At the optB88-vdW level, C5H7N11O6 [P-1] (at 1 GPa) (remark: doubtful) shows an electron effective mass of 5.06 mₑ.
According to DFT (r2SCAN), Ca$_{2}$CuO$_{2}$Br [No. 166] (remark: doubtful) has an electron effective mass of 1.07 mₑ.
Measurements on SiO2 (amorphous) find an electron mass of 0.5 m_e (film, tunnelling effective mass, thermally grown thin oxide, Fowler-Nordheim tunnelling). According to DFT (LDA), silica [No. 4] ([100]–[010] shear strain: +3%) has an electron effective mass of 0.66 mₑ.
At the r2SCAN+U level, RbLiUCl$_{6}$ [No. 163] shows an electron effective mass of 43.00 mₑ.
At the BLYP level, Cu$_{2}$ScAlO$_{4}$ [No. 166] (superlattice, 1/1 stacking) shows an electron effective mass of 0.56 mₑ.
According to DFT (r2SCAN), NaInTe$_{2}$ [No. 164] has an electron effective mass of 0.33 mₑ.
According to SCAN, SrPdO3 [P63/mmc] (on the lattice of BaPdO3) has an electron effective mass of 1.11 mₑ.
At the DFT (r2SCAN) level, ZnTiTeO6 [P-31c] shows an electron effective mass of 1.10 mₑ.
According to DFT (r2SCAN), K2LiSnF6 [R-3m] has an electron effective mass of 1.40 mₑ.
At the DFT (r2SCAN) level, K$_{2}$SrBe$_{2}$F$_{8}$ [No. 166] shows an electron effective mass of 0.57 mₑ.
According to DFT (r2SCAN), BaMn$_{2}$F$_{6}$ [No. 162] has an electron effective mass of 0.53 mₑ.
At the SOGGA level, InAl3P3Sb [R3m] (remark: doubtful: the gap is so narrow that the bands may be inverted) shows an electron effective mass of 0.32 mₑ.